Computed values

Within r²SCAN, Ba4Pd3 (I-43d, #220) is found to have an incompressibility of 27 GPa.

YAuSe2 (P3m1, #156) was studied in HSE, where its calculated electronic band gap equals 1.19 eV.

Within PBEsol+DMFT at 600 K with a fixed double counting, paramagnetic, Zr3Fe3BeSi2 (P-62m, #189) (double counting: fixed, bands: pbesol, kelvin: 600) is found to have a DMFT gap in the paramagnetic phase of 0.0 eV, a mass renormalisation factor within DMFT of 1.96, a DMFT Sommerfeld coefficient C_el/T per formula unit of 40.1 mJ/(mol K²), a largest long-time local moment (z component, paramagnetic DMFT) of 0.82 Bohr magnetons and a largest DMFT instantaneous on-site magnetic moment (z component) of 1.98 Bohr magnetons.

Within HSE, CsDyCdSe3 (Cmcm, #63) (remark: 4f levels left out) is found to have a calculated electronic band gap of 3.07 eV. In experiments on it, the band gap is 2.57 eV (single crystal, (010) face).

ScIn3Se6 (R3m, #160) (NM calculation) was studied in r2SCAN+rVV10, where its volume per atom equals 27.3 Å3/atom.

La2OS2 (P2_1/c, #14) was studied in r²SCAN, where its C11 equals 123 GPa, its C12 equals 63.8 GPa, its C13 equals 43.9 GPa, its C22 equals 123 GPa, its C23 equals 63.5 GPa and its C33 equals 141 GPa.

GaAs/In0.25Al0.75As0.25P0.75, strained to GaAs (001) was studied in HSE06 with spin–orbit coupling, where its band offset VBM(GaAs) − VBM(In0.25Al0.75As0.25P0.75) equals 0.696 eV, its calculated bandgap of GaAs equals 1.30 eV and its calculated bandgap of In0.25Al0.75As0.25P0.75 equals 2.00 eV.

Within revTPSS, zircon-type ScVO4 (I4_1/amd, #141) (remark: doubtful: it includes the strain energy of another functional's geometry) is found to have a ΔH_f of -2.81 eV per atom.

Within LDA, anatase HfO2 (I41/amd) (remark: doubtful: it includes the strain energy of another functional's geometry) is found to have a ΔH_f of -3.83 eV per atom. Experimentally, HfO2 (phase not stated) has a formation enthalpy of -1140 kJ/mol (298 K).

GeSi8As7 (P2/m, #10) (temperature: 300) was studied in r²SCAN, where its lattice thermal conductivity along the c axis at room temperature (BTE, r2SCAN) equals 4.22 W/m-K.

Within r²SCAN, KBeSb (P6_3/mmc, #194) is found to have a volume per atom of 27.8 Å3/atom.

Within r²SCAN, NdSF (P4/nmm) (at 300 K) is found to have a cubic anharmonic force as a percentage of the harmonic force at classical thermal displacements of 15, a Γ_4ph as a percentage of Γ_total for heat-carrying phonons of 5 and a Wigner coherence term as a percentage of total κ_L of 3.

Within r2SCAN with HSE06's shift, a-Sn0.49Zn0.35In0.16O1.57 (remark: a learned potential made the glass) is found to have a refractive index at 633 nm of 2.087.

Within HSE06 with spin–orbit coupling, electrons in HfSe2 (R-3m) is found to have a highest power factor normalised by the relaxation time at room temperature of 16 ×10¹⁰ W/(m K² s), a highest power factor normalised by the relaxation time at 600 K of 43 ×10¹⁰ W/(m K² s) and a highest power factor normalised by the relaxation time at 900 K of 78 ×10¹⁰ W/(m K² s).

ThP (Fm-3m, #225) was studied in r²SCAN, where its C11 equals 272 GPa, its C12 equals 39.2 GPa and its C44 equals 34.6 GPa.

NiRu3 (C2/m, #12) was studied in GGA-PBEsol, where its incompressibility equals 312 GPa.

RbNa7Co2O6 (C2/m, #12) was studied in r²SCAN (remark: without LO-TO splitting), where its ω_max(Γ) equals 643 cm⁻¹.

Within r²SCAN, CrNi7 (P4/mmm, #123) is found to have an unscreened Drude plasma frequency ħω_p of 4.67 eV, an unscreened plasma energy (minimum over polarisation directions) of 4.59 eV, a quasi-static Q_LSPR (−ε_1/ε_2) at 633 nm of 0.52, a fraction of incident sunlight absorbed by an opaque specimen of 29 %, a light transmittance τ_v of a 10 nm layer of 14 % and a mean interband ε″ (800–2500 nm) of 53.

Within r²SCAN, Ta2CAs (P63/mmc) is found to have an imaginary dielectric function ε_2 (interband only) at 0.5 eV of 13, an imaginary dielectric function ε_2 (interband only) at 0.75 eV of 20, an imaginary dielectric function ε_2 (interband only) at 1 eV of 30, an imaginary dielectric function ε_2 (interband only) at 1.25 eV of 36, an imaginary dielectric function ε_2 (interband only) at 1.5 eV of 27 and an imaginary dielectric function ε_2 (interband only) at 2 eV of 22.

YRhP (P-6m2, #187) was studied in r²SCAN, where its ΔH_f equals -1.36 eV per atom.

Ti8CuSn2 (C2/m, #12) was studied in r²SCAN, where its calculated electronic band gap equals 0.00 eV.

Within LDA, BaMgAsBr (P4/nmm) (remark: doubtful) is found to have a total (electronic + ionic) dielectric constant of 16.2.

Al2O3(01-12) [R-3c] on top of Al4CO4(110) [Cmc2_1] was studied in r2SCAN+rVV10, where its work of separation equals 1.74 J m⁻², its shortest interatomic distance across the interface equals 1.80 angstrom and its interfacial dipole shift equals 0.358 eV.

Within r2SCAN+rVV10, TaMoSe2S2 (P-6m2, #187) is found to have a Ta 5d orbital occupancy per atom of 3.8, a Mo 4d orbital occupancy per atom of 5.2, a molybdenum 4d band centre (filled states only, Fermi level at zero) of -2.64 eV, a Se 4p orbital occupancy per atom of 4.2, a selenium 4p band centre (filled states only, Fermi level at zero) of -3.14 eV and a S 3p orbital occupancy per atom of 4.4.